Simulation summary

With r2SCAN, we obtain for hexagonal B2Ir3La(10-11) (space group P6/mmm) (outermost layer a half-occupied layer of Ir, subsurface B) an outer atoms move out from slab middle (Ir) of -0.47 Å. Calculations on orthorhombic ordered Ga0.5Al0.5N(110) (space group Pmc2_1) (outermost layer GaAlN2, subsurface GaAlN2) with r2SCAN yield an outer atoms move out from slab middle (N) of -0.04 Å, an outer atoms move out from slab middle (Al) of -0.26 Å and an outer atoms move out from slab middle (Ga) of -0.25 Å. Calculations on tetragonal MgMnSe2(001) (space group P-4m2) (outermost layer a half-occupied layer of Mg, subsurface Se) with r²SCAN+rVV10 yield an outer atoms move out from slab middle (Mg) of -2.23 Å. Calculations on orthorhombic Ag2BaSe4Sn(010) (space group I222) (outermost layer 2 Se, subsurface BaAg2Sn) with r²SCAN+rVV10 yield an outer atoms move out from slab middle (Se) of 0.10 Å.